Simulation summary

Within DFT-r2SCAN, V₃Ga₂Al [Cmmm] is found to have a 3d orbital population per V atom (occupied states) of 3.9, a centroid of the occupied V 3d PDOS (EF = 0) of -2.04 eV, a 4s orbital population per Ga atom (occupied states) of 1.1, a centroid of the occupied Ga 4s PDOS (EF = 0) of -7.60 eV, a 4p orbital population per Ga atom (occupied states) of 2.5 and a centroid of the occupied Ga 4p PDOS (EF = 0) of -3.87 eV.
Within PET-OMat-S (machine-learned potential), Ta₂NbPt [P4/mmm] is found to have a bulk modulus B0 of 205 GPa.
Holes in Sn2P2S6 [P21/c] was studied in r2SCAN+SOC, where its maximum power factor per unit relaxation time (PF/τ) at 300 K equals 13 ×10¹⁰ W/(m K² s), its maximum power factor per unit relaxation time (PF/τ) at 600 K equals 25 ×10¹⁰ W/(m K² s) and its maximum power factor per unit relaxation time (PF/τ) at 900 K equals 28 ×10¹⁰ W/(m K² s).
Within DFT-HSE06, Fr₂RbCoF₆ [Immm] is found to have a theoretical Eg of 4.06 eV.
Within DFT-r2SCAN, SiTe₃ [Pnma] is found to have a volume of 35.5 Å^3/atom.
Cs₂Dy₂US₆ [C2/m] was studied in r2SCAN+rVV10, where its volume equals 31.1 Å^3/atom.
Within r2SCAN+U, La₃Al₂TiO₉ [C2/m] is found to have a Vzz(Al) of 0.102 ×10²¹ V/m², an EFG asymmetry (Al) of 0.09, an absolute value of the nuclear quadrupole coupling constant of aluminum of 0.360 MHz, an Al NQR frequency ν_NQR (highest line) of 0.108 MHz, a Vzz(Ti) of 6.87 ×10²¹ V/m² and an EFG asymmetry (Ti) of 0.27.
Within DFT-r2SCAN, LaYRh₄Sn₂ [P6̄m2] is found to have a mean Bader basin volume V_Bader of La of 21.2 Å3, a mean Bader basin volume V_Bader of Y of 14.8 Å3, a mean Bader basin volume V_Bader of Rh of 21.0 Å3 and a mean Bader basin volume V_Bader of Sn of 20.7 Å3.